DFT results

SevenNet-l3i5+D3(BJ) (machine-learned potential) gives rhombohedral ordered Ge0.5Si2.5N4 (R-3m, No. 166) a volume of the conventional unit cell (hexagonal axes, 42 atoms) of 358.9 Å³.

r²SCAN predicts that orthorhombic Ca2LuRuO6 (Pna2_1, No. 33) has a conventional cell volume (40 atoms) of 498.4 Å³ and a volume per atom of 12.46 Å³.

PBE+D3(BJ) gives trigonal TlGaSSe (P-3m1, No. 164) a conventional cell volume (8 atoms) of 205.7 Å³.

LAK predicts that trigonal SrRu2O6 (P-31m, No. 162) has a cell volume (9 atoms) of 124.8 Å³ and a volume per atom of 13.86 Å³.

WC predicts that trigonal silver aluminum sulfide (P3m1, No. 156) has a unit cell volume (Z = 1) of 72.80 Å³.

r²SCAN gives tetragonal Sr4Sb2O (I4mm, No. 107) a unit-cell volume of 429.9 Å³ and a number of atoms in the cell of 14.

r²SCAN gives rhombohedral ZrTi3TaN5 (R3m, No. 160) a unit-cell volume (hexagonal axes, 30 atoms) of 306.0 Å³.

r²SCAN predicts that orthorhombic Hf3CuO (Cmcm, No. 63) has a cell volume (Z = 4) of 315.0 Å³.

GGA-PBE predicts that BaFeCoAs2 (I-4m2) has a volume of the unit cell of 198.5 Å³ and a number of formula units Z of 2.

PBE+U gives monoclinic Li3CrFe4O8 (C2/m, No. 12) a unit cell volume of 312.6 Å³ and a number of atoms in the cell of 32.

r²SCAN predicts that wolframite-type GaTaO4 (P2/c) has a volume of the unit cell (Z = 2) of 127.2 Å³.

r²SCAN gives monoclinic Pt8Cu2Au (C2/m, No. 12) a unit cell volume of 327.1 Å³ and a number of atoms in the cell of 22.

r²SCAN predicts that monoclinic Sr4Mg3Zn2 (C2/m, No. 12) has a cell volume (18 atoms) of 600.7 Å³ and a volume per atom of 33.37 Å³.

GGA-PBEsol predicts that rhombohedral Al6Si5 (R-3c, No. 167) has a unit cell volume (hexagonal axes, Z = 6) of 1255 Å³.

DFT-LDA predicts that CuH (Fm-3m) has a volume of the unit cell (8 atoms) of 54.08 Å³.

r2SCAN+D3 gives trigonal CaCl2·6H2O (P321, No. 150) a volume of the unit cell of 203.1 Å³ and a number of formula units Z of 1.

PET-OMat-S (machine-learned potential) gives rhombohedral Fe6Ga (R-3m, No. 166) a volume of the unit cell (hexagonal axes, 21 atoms) of 246.1 Å³ and a volume per atom of 11.72 Å³.

mBEEF predicts that orthorhombic ScZnGaIn (Pmmm, No. 47) has a volume of the conventional unit cell of 74.57 Å³, a number of atoms in the cell of 4 and a volume per atom of 18.64 Å³.

PET-MAD-S 1.6 (machine-learned potential) predicts that orthorhombic B3PAs2 (Imm2, No. 44) has a cell volume (12 atoms) of 155.6 Å³.

r²SCAN gives orthorhombic TiNb (Pmmn, No. 59) a conventional cell volume of 140.5 Å³ and a number of formula units Z of 4.

r²SCAN gives KInCl2 (R-3m) a volume of the conventional unit cell (hexagonal axes) of 468.8 Å³, a number of formula units Z of 3 and a volume per atom of 39.07 Å³.

GGA-PBE predicts that cubic InSn3Te4 (Pm-3m, No. 221) has a unit-cell volume of 260.1 Å³ and a number of atoms in the cell of 8.

r2SCAN+rVV10 gives orthorhombic Mg2HgS3 (Fdd2, No. 43) a unit cell volume (96 atoms) of 2249 Å³.

r2SCAN+rVV10 gives trigonal Bi2GeTe4 (P-3m1, No. 164) a volume of the conventional unit cell (7 atoms) of 241.8 Å³.

r²SCAN gives rhombohedral LaCuGe2 (R-3m, No. 166) a cell volume (hexagonal axes) of 243.4 Å³ and a number of formula units Z of 3.

r²SCAN gives orthorhombic In2AlAs3 (Imm2, No. 44) a volume of the unit cell of 317.1 Å³ and a number of atoms in the cell of 12.

PBE+U predicts that rhombohedral Gd3PtAu6B2 (R-3m, No. 166) has a cell volume (hexagonal axes) of 669.6 Å³ and a number of atoms in the cell of 36.

GGA-PBEsol gives orthorhombic ZrNb3Si2 (Fmm2, No. 42) a unit cell volume (24 atoms) of 398.0 Å³.

r²SCAN gives orthorhombic ordered Zr0.8Hf0.2O2 (Immm, No. 71) a volume of the conventional unit cell (30 atoms) of 328.4 Å³.

rev-vdW-DF2 predicts that orthorhombic WMo3Te8 (Pmm2, No. 25) has a volume of the conventional unit cell of 308.2 Å³, a number of formula units Z of 1 and a volume per atom of 25.68 Å³.

r²SCAN gives monoclinic Na2BaMgI6 (P2_1, No. 4) a unit cell volume (Z = 2) of 765.2 Å³.

HSE predicts that tetragonal Y3Cu2Au (P4/mmm, No. 123) has a conventional cell volume of 132.0 Å³ and a number of atoms in the cell of 6.